AlCeRu (Pnma), 99Ru Mössbauer spectrum
functional: r2SCAN meta-GGA
mean isomer shift δ with respect to metallic ruthenium: 0.06 mm/s

Ti6FeRu5 (Immm), 99Ru Mössbauer spectrum
functional: r2SCAN meta-GGA
mean isomer shift δ with respect to metallic ruthenium: 0.06 mm/s